According to PBEsol, CoAsS in P2₁/c, no. 14 has a cell volume (Z = 4) of 171.3 Å³.

According to r2SCAN+U, AgVTeO₆ in P3̄1c, no. 163 has a cell volume (Z = 2) of 226.8 Å³.

According to PBE, Co₂Si in P6₃/mmc, no. 194 has a cell volume of 63.98 Å³ and a number of formula units Z of 2.

According to r2SCAN, Ba5Sn2O9 in C2 has a cell volume of 1097 Å³ and a number of atoms in the cell of 64.

At the PBEsol level, BaSrAuAs in F4̄3m, no. 216 shows a cell volume of 454.3 Å³ and a number of formula units Z of 4.

At the r2SCAN+U+rVV10 level, CoMo(OH)₆ in P2₁, no. 4 shows a cell volume (Z = 2) of 234.4 Å³.

According to r2SCAN+rVV10, Th₃C₄Sb in I4̄2m, no. 121 has a cell volume (16 atoms) of 323.4 Å³ and a volume per atom of 20.21 Å³.

At the r2SCAN+D3(BJ) level, tungstenite (WS₂) in P6₃/mmc, no. 194 shows a cell volume (Z = 2) of 107.8 Å³ and a volume per atom of 17.97 Å³.

According to r2SCAN+rVV10+SOC, W₃Si₄ in I4/mmm, no. 139 has a cell volume of 191.3 Å³, a number of formula units Z of 2 and a volume per atom of 13.67 Å³.

According to HSE06, ZrAg₄ in C2/m, no. 12 has a cell volume of 184.1 Å³ and a number of atoms in the cell of 10.

At the SOGGA level, Ni2Cu2InBi in P-6m2 shows a cell volume of 88.32 Å³, a number of formula units Z of 1 and a volume per atom of 14.72 Å³.

According to r2SCAN+U+rVV10, KFe₂F₆ in P3̄1c, no. 163 has a cell volume (Z = 2) of 277.0 Å³ and a volume per atom of 15.39 Å³.